{"formula": "non-crystalline Al₀.₆₆Mg₀.₂₂Zr₀.₁₂O₁.₄₅", "xc": "r²SCAN+rVV10", "remark": "a learned potential made the glass", "harmonic lattice specific heat C_V at 100 K [J/(g K)]": 0.225, "harmonic lattice specific heat C_V at 150 K [J/(g K)]": 0.385, "harmonic lattice specific heat C_V at 200 K [J/(g K)]": 0.522, "harmonic lattice specific heat C_V at 250 K [J/(g K)]": 0.633, "harmonic lattice specific heat C_V at 300 K [J/(g K)]": 0.718, "harmonic lattice specific heat C_V at 400 K [J/(g K)]": 0.834}
{"formula": "non-crystalline Ga₀.₇₄Al₀.₂₆O₁.₅", "xc": "r²SCAN+rVV10", "remark": "a learned potential made the glass", "harmonic lattice specific heat C_V at 500 K [J/(g K)]": 0.655, "harmonic lattice specific heat C_V at 600 K [J/(g K)]": 0.682}
{"formula": "non-crystalline Ge₃₀Se₄₂Te₂₈", "xc": "r²SCAN+rVV10", "remark": "a learned potential made the glass", "harmonic lattice specific heat C_V at 500 K [J/(g K)]": 0.270, "harmonic lattice specific heat C_V at 600 K [J/(g K)]": 0.272}
{"formula": "amorphous Ti52Ga48 oxide", "xc": "r²SCAN+rVV10", "remark": "a learned potential made the glass", "harmonic lattice specific heat C_V at 100 K [J/(g K)]": 0.219, "harmonic lattice specific heat C_V at 150 K [J/(g K)]": 0.346, "harmonic lattice specific heat C_V at 200 K [J/(g K)]": 0.446, "harmonic lattice specific heat C_V at 250 K [J/(g K)]": 0.523, "harmonic lattice specific heat C_V at 300 K [J/(g K)]": 0.580, "harmonic lattice specific heat C_V at 400 K [J/(g K)]": 0.655}
{"formula": "non-crystalline Zr₀.₉₅Ti₀.₀₅O₂", "xc": "r²SCAN+rVV10", "remark": "a learned potential made the glass", "harmonic lattice specific heat C_V at 500 K [J/(g K)]": 0.553, "harmonic lattice specific heat C_V at 600 K [J/(g K)]": 0.571}
{"formula": "amorphous Zr40Cu35Al15Ni10", "xc": "DFT (r2SCAN)", "remark": "a learned potential made the glass", "harmonic lattice specific heat C_V at 100 K [J/(g K)]": 0.233, "harmonic lattice specific heat C_V at 150 K [J/(g K)]": 0.290, "harmonic lattice specific heat C_V at 200 K [J/(g K)]": 0.318, "harmonic lattice specific heat C_V at 250 K [J/(g K)]": 0.333, "harmonic lattice specific heat C_V at 300 K [J/(g K)]": 0.342, "harmonic lattice specific heat C_V at 400 K [J/(g K)]": 0.351}
{"formula": "amorphous W68Fe16Mo16", "xc": "DFT (r2SCAN)", "remark": "a learned potential made the glass; some cells are partly ordered", "harmonic lattice specific heat C_V at 100 K [J/(g K)]": 0.113, "harmonic lattice specific heat C_V at 150 K [J/(g K)]": 0.138, "harmonic lattice specific heat C_V at 200 K [J/(g K)]": 0.150, "harmonic lattice specific heat C_V at 250 K [J/(g K)]": 0.156, "harmonic lattice specific heat C_V at 300 K [J/(g K)]": 0.159, "harmonic lattice specific heat C_V at 400 K [J/(g K)]": 0.162}
{"formula": "a-B₂₃Cr₂₅Fe₅₂", "xc": "DFT (r2SCAN)", "remark": "a learned potential made the glass", "harmonic lattice specific heat C_V at 500 K [J/(g K)]": 0.525, "harmonic lattice specific heat C_V at 600 K [J/(g K)]": 0.535}
{"formula": "non-crystalline Si₀.₈₇B₀.₁₃O₁.₉₃₅", "xc": "r²SCAN+rVV10", "remark": "a learned potential made the glass; the cells have voids", "harmonic lattice specific heat C_V at 500 K [J/(g K)]": 0.991, "harmonic lattice specific heat C_V at 600 K [J/(g K)]": 1.06}
{"formula": "a-Co₁₉Fe₆₆P₁₅", "xc": "DFT (r2SCAN)", "remark": "a learned potential made the glass", "harmonic lattice specific heat C_V at 500 K [J/(g K)]": 0.457, "harmonic lattice specific heat C_V at 600 K [J/(g K)]": 0.462}
{"formula": "non-crystalline SiZrOxNy (Si:Zr = 90:10, O:N = 24:76)", "xc": "r²SCAN+rVV10", "remark": "a learned potential made the glass", "harmonic lattice specific heat C_V at 100 K [J/(g K)]": 0.170, "harmonic lattice specific heat C_V at 150 K [J/(g K)]": 0.306, "harmonic lattice specific heat C_V at 200 K [J/(g K)]": 0.432, "harmonic lattice specific heat C_V at 250 K [J/(g K)]": 0.541, "harmonic lattice specific heat C_V at 300 K [J/(g K)]": 0.633, "harmonic lattice specific heat C_V at 400 K [J/(g K)]": 0.771}
{"formula": "non-crystalline Si₀.₅₅Ge₀.₄₅O₂", "xc": "r²SCAN+rVV10", "remark": "a learned potential made the glass; the cells have voids", "harmonic lattice specific heat C_V at 100 K [J/(g K)]": 0.240, "harmonic lattice specific heat C_V at 150 K [J/(g K)]": 0.358, "harmonic lattice specific heat C_V at 200 K [J/(g K)]": 0.453, "harmonic lattice specific heat C_V at 250 K [J/(g K)]": 0.532, "harmonic lattice specific heat C_V at 300 K [J/(g K)]": 0.597, "harmonic lattice specific heat C_V at 400 K [J/(g K)]": 0.694}
{"formula": "non-crystalline Ti₀.₅₄Nb₀.₄Hf₀.₀₆O₂.₂", "xc": "r²SCAN+rVV10", "remark": "a learned potential made the glass", "harmonic lattice specific heat C_V at 100 K [J/(g K)]": 0.204, "harmonic lattice specific heat C_V at 150 K [J/(g K)]": 0.321, "harmonic lattice specific heat C_V at 200 K [J/(g K)]": 0.414, "harmonic lattice specific heat C_V at 250 K [J/(g K)]": 0.485, "harmonic lattice specific heat C_V at 300 K [J/(g K)]": 0.537, "harmonic lattice specific heat C_V at 400 K [J/(g K)]": 0.605}
{"formula": "non-crystalline SiAlOxNy (Si:Al = 67:33, O:N = 62:38)", "xc": "r²SCAN+rVV10", "remark": "a learned potential made the glass", "harmonic lattice specific heat C_V at 100 K [J/(g K)]": 0.210, "harmonic lattice specific heat C_V at 150 K [J/(g K)]": 0.368, "harmonic lattice specific heat C_V at 200 K [J/(g K)]": 0.510, "harmonic lattice specific heat C_V at 250 K [J/(g K)]": 0.630, "harmonic lattice specific heat C_V at 300 K [J/(g K)]": 0.731, "harmonic lattice specific heat C_V at 400 K [J/(g K)]": 0.880}
{"formula": "amorphous C53Si26N14O7 at 2.955 g/cm³", "xc": "r²SCAN+rVV10", "remark": "a learned potential made the glass", "harmonic lattice specific heat C_V at 100 K [J/(g K)]": 0.154, "harmonic lattice specific heat C_V at 150 K [J/(g K)]": 0.305, "harmonic lattice specific heat C_V at 200 K [J/(g K)]": 0.455, "harmonic lattice specific heat C_V at 250 K [J/(g K)]": 0.593, "harmonic lattice specific heat C_V at 300 K [J/(g K)]": 0.716, "harmonic lattice specific heat C_V at 400 K [J/(g K)]": 0.912}
{"formula": "amorphous Sb39As22Te39", "xc": "r²SCAN+rVV10", "remark": "a learned potential made the glass", "harmonic lattice specific heat C_V at 500 K [J/(g K)]": 0.217, "harmonic lattice specific heat C_V at 600 K [J/(g K)]": 0.218}